Within r²SCAN+rVV10, Sr2HfS3 [P63/mmc] is found to have a computed E_gap of 0.16 eV.